{"compound": "Ca₆P₃Br₂Cl", "space_group": "P31m", "method": "PBE+D3(BJ)", "unit cell volume (12 atoms) [Å³]": 344.3, "volume per atom [Å³]": 28.69}
{"compound": "BaLaFeNbO₆", "space_group": "Cm", "method": "SevenNet-0 (machine-learned potential)", "unit cell volume [Å³]": 278.4, "number of atoms in the cell": 20}
{"compound": "Nb₃CN₂", "space_group": "I4/mmm", "method": "DFT (r2SCAN)", "unit cell volume (Z = 2) [Å³]": 131.6}
{"compound": "Bi8Se3Te", "space_group": "P3m1", "method": "PBE+D3(BJ)", "unit cell volume (12 atoms) [Å³]": 372.8}
{"compound": "NaHfS₂", "space_group": "P6₃/mmc", "method": "rev-vdW-DF2", "unit cell volume [Å³]": 154.5, "number of atoms in the cell": 8}
{"compound": "Ru₃RhPt₂", "space_group": "P3m1", "method": "r²SCAN+D3(BJ)", "unit cell volume (Z = 1) [Å³]": 84.05}
{"compound": "Cu₂TeBr₆", "space_group": "R3̄", "method": "r²SCAN+D3(BJ)", "unit cell volume (hexagonal axes, 27 atoms) [Å³]": 754.5}
{"compound": "Cs2Ag2Br5I", "space_group": "Fmm2", "method": "DFT-PBE", "unit cell volume (40 atoms) [Å³]": 1470, "volume per atom [Å³]": 36.76}
{"compound": "Zr₂FeNiIr₂Al₂", "space_group": "P4̄m2", "method": "DFT (r2SCAN)", "unit cell volume (Z = 1) [Å³]": 120.8}
{"compound": "CuPO₄", "space_group": "I4̄", "method": "WC", "unit cell volume (12 atoms) [Å³]": 144.4, "volume per atom [Å³]": 12.04}
{"compound": "Na₃PaF₈", "space_group": "Pm3̄m", "method": "DFT (r2SCAN)", "unit cell volume [Å³]": 159.1, "number of atoms in the cell": 12}
{"compound": "WRhPtNi", "space_group": "I4̄m2", "method": "PET-OMat-S (machine-learned potential)", "unit cell volume (8 atoms) [Å³]": 111.9, "volume per atom [Å³]": 13.99}
{"compound": "ZrTiW4Mo6", "space_group": "C2/m", "method": "r²SCAN+SOC", "unit cell volume (24 atoms) [Å³]": 386.9}
{"compound": "YRhGe", "space_group": "Pnma", "method": "DFT (r2SCAN)", "unit cell volume (12 atoms) [Å³]": 224.4}
{"compound": "Ge", "method": "DFT (r2SCAN)", "unit cell volume [Å³]": 182.8, "number of atoms in the cell": 8}
{"compound": "CsBiO₂", "space_group": "P4mm", "method": "DFT (LDA)", "unit cell volume (4 atoms) [Å³]": 85.71}